DFT results

tetragonal TaNbCo2Si2 (P-4m2, tetragonal) was studied in DFT (PBEsol), where its unit-cell volume (6 atoms) equals 86.63 Å³.

Within EAM (force field), orthorhombic CoNiAl2 (Cmcm, orthorhombic) is found to have a cell volume of 183.9 Å³ and a number of formula units Z of 4.

tetragonal ScZr2Zn2 (P4/mbm, tetragonal) was studied in r2SCAN meta-GGA, where its volume of the unit cell equals 199.0 Å³ and its number of atoms in the cell equals 10.

Within BEEF-vdW, CoGa2Al6 (P-62m) is found to have a conventional cell volume of 144.2 Å³, a number of formula units Z of 1 and a volume per atom of 16.03 Å³.

Within r²SCAN+rVV10, orthorhombic Cs2LiNbTe4 (Fddd, orthorhombic) is found to have a volume of the conventional unit cell of 2596 Å³ and a number of formula units Z of 8.

tetragonal Mg2HgZnO4 (P4mm, tetragonal) was studied in PET-MAD-S 1.6 (machine-learned potential), where its unit cell volume equals 91.05 Å³ and its number of formula units Z equals 1.

tetragonal Cr3Pd12In (P4/mmm, tetragonal) was studied in r2SCAN meta-GGA, where its unit cell volume equals 240.8 Å³ and its number of formula units Z equals 1.

Within GFN1-xTB (tight binding), monoclinic InAlP2 (Cm, monoclinic) is found to have a volume of the unit cell of 380.4 Å³, a number of formula units Z of 4 and a volume per atom of 23.77 Å³.

orthorhombic Sc3Co4Al (Pmmm, orthorhombic) was studied in r2SCAN meta-GGA, where its unit cell volume equals 115.1 Å³, its number of formula units Z equals 1 and its volume per atom equals 14.39 Å³.

BaAuGaSe3 (P4/nmm) was studied in r2SCAN meta-GGA, where its cell volume V (Z = 2) equals 336.7 Å³.

Within HSE06 hybrid DFT, cation-ordered rock-salt Li3NbO4 is found to have a unit cell volume (Z = 8) of 590.7 Å³.

cubic Ba2TiHfO6 (Fm-3m, cubic) was studied in DFT (PBE), where its unit cell volume equals 554.4 Å³, its number of formula units Z equals 4 and its volume per atom equals 13.86 Å³.

Within r²SCAN+rVV10, monoclinic KTl2IrCl8 (P2/m, monoclinic) is found to have a conventional cell volume of 323.4 Å³, a number of formula units Z of 1 and a volume per atom of 26.95 Å³.

monoclinic Li4NbAg3O8 (C2/m, monoclinic) was studied in DFT (PBEsol), where its unit cell volume equals 342.3 Å³ and its number of atoms in the cell equals 32.

Within DFT (PBEsol), tetragonal Pd4CoNi4 (I4/mmm, tetragonal) is found to have a unit cell volume of 223.1 Å³, a number of formula units Z of 2 and a volume per atom of 12.39 Å³.

ZrNbAl (I4/mmm) was studied in DFT (PBEsol), where its unit cell volume (Z = 4) equals 227.6 Å³.

Within N12-SX, tetragonal RhNi3Al4 (P4/mmm, tetragonal) is found to have a unit cell volume of 97.15 Å³ and a number of formula units Z of 1.

Ba3Sr2SnS6 (C2) was studied in DFT (PBEsol), where its unit-cell volume equals 692.6 Å³ and its number of atoms in the cell equals 24.

c-ZrO2 was studied in revPBE, where its unit cell volume equals 135.8 Å³, its number of atoms in the cell equals 12 and its volume per atom equals 11.32 Å³.

Within rev-vdW-DF2, BeBr2 (Ibam) is found to have a volume of the conventional unit cell of 312.2 Å³ and a number of formula units Z of 4.

Ce(IO3)4 (P42/n) was studied in r²SCAN+rVV10, where its unit-cell volume equals 509.3 Å³, its number of atoms in the cell equals 34 and its volume per atom equals 14.98 Å³.

Within DFT (PBEsol), hexagonal HfTe (P-6m2, hexagonal) is found to have a cell volume V (Z = 1) of 45.36 Å³.

tetragonal LuCmV2O8 (I-4m2, tetragonal) was studied in r2SCAN meta-GGA, where its conventional cell volume equals 323.8 Å³, its number of atoms in the cell equals 24 and its volume per atom equals 13.49 Å³.

tetragonal Zr2Ti3VC6 (P4/mmm, tetragonal) was studied in r²SCAN+SOC, where its conventional cell volume (12 atoms) equals 132.2 Å³.

tetragonal ordered Sn0.5Si0.5Se2 (I-4, tetragonal) was studied in r2SCAN meta-GGA, where its unit-cell volume equals 354.6 Å³, its number of atoms in the cell equals 12 and its volume per atom equals 29.55 Å³.

cubic PrTl3 (Pm-3m, cubic) was studied in r2SCAN meta-GGA, where its unit cell volume equals 111.9 Å³, its number of formula units Z equals 1 and its volume per atom equals 27.97 Å³.

Within PBE+D3(BJ), monoclinic HgPSe3 (C2/c, monoclinic) is found to have a unit-cell volume of 996.3 Å³, a number of formula units Z of 8 and a volume per atom of 24.91 Å³.

Within DFT (PBE), Ni is found to have a unit cell volume of 43.50 Å³ and a number of atoms in the cell of 4.

CsCl-type SrO was studied in r²SCANh, where its unit cell volume (2 atoms) equals 29.90 Å³.

Within HSE06 hybrid DFT, tetragonal Ti4MnPd3 (P4/mmm, tetragonal) is found to have a unit cell volume (8 atoms) of 118.7 Å³.

Within PET-OMat-S (machine-learned potential), hexagonal USi2 (P6/mmm, hexagonal) (remark: doubtful: it relaxed to a cell whose proportions differ from the given one's by over 8%) is found to have a unit cell volume of 49.65 Å³, a number of atoms in the cell of 3 and a volume per atom of 16.55 Å³.

Within PET-OMat-S (machine-learned potential), Mg2SnSiP4 (I-4) is found to have a cell volume of 373.2 Å³ and a number of atoms in the cell of 16.